DFT results

When CaYZn2Ga2 [P-3m1] is calculated with r²SCAN, the conventional cell volume is 124.9 Å³, the number of atoms in the cell is 6 and the volume per atom is 20.82 Å³. When monoclinic MgAgGe22O47 [Pm, no. 6] is calculated with r²SCAN, the conventional cell volume is 680.9 Å³, the number of atoms in the cell is 71 and the volume per atom is 9.590 Å³. When smithsonite (zinc carbonate) is calculated with PET-MAD-S 1.6 (machine-learned potential), the conventional cell volume (hexagonal axes, 30 atoms) is 280.2 Å³. When In4Te2SeS [P3m1] is calculated with PBE+D3(BJ), the conventional cell volume is 252.7 Å³, the number of formula units Z is 1 and the volume per atom is 31.58 Å³. When WPt2 [P6/mmm] is calculated with r²SCAN, the conventional cell volume is 46.20 Å³ and the number of formula units Z is 1. We ran AM05 on hexagonal CoZr6Se2 [P-62m, no. 189] and found that its conventional cell volume is 168.3 Å³, its number of atoms in the cell is 9 and its volume per atom is 18.70 Å³. We ran r²SCAN on tetragonal PdLiH2 [P4/mmm, no. 123] and found that its conventional cell volume is 35.40 Å³, its number of formula units Z is 1 and its volume per atom is 8.850 Å³. When trigonal Sn2CuPd2Au [P3m1, no. 156] is calculated with r²SCAN, the conventional cell volume (Z = 1) is 102.1 Å³. When tetragonal NbTaK2O6 [P4/mmm, no. 123] is calculated with RPBE, the conventional cell volume is 133.4 Å³ and the number of formula units Z is 1. We ran r²SCAN on pyrochlore yttrium pyrogermanate and found that its conventional cell volume (Z = 8) is 977.7 Å³. When monoclinic FeUGe [P21/m, no. 11] is calculated with r²SCAN, the conventional cell volume (12 atoms) is 215.8 Å³. When monoclinic C3H5ClN2S [P21/c, no. 14] is calculated with rVV10, the conventional cell volume is 584.2 Å³ and the number of atoms in the cell is 48. We ran r2SCAN+rVV10 on Y3InSe5 [P21/m] and found that its conventional cell volume is 506.3 Å³ and its number of formula units Z is 2. We ran SevenNet-l3i5 (machine-learned potential) on rhombohedral HfZnAs2 [R-3m, no. 166] and found that its conventional cell volume (hexagonal axes) is 234.1 Å³ and its number of formula units Z is 3. We ran r2SCAN+U on monoclinic V4Ca3SrO12 [Pm, no. 6] and found that its conventional cell volume is 219.4 Å³ and its number of formula units Z is 1. When orthorhombic Fe2BaSe3 [Cmcm, no. 63] is calculated with GGA-PBEsol, the conventional cell volume is 517.4 Å³ and the number of formula units Z is 4.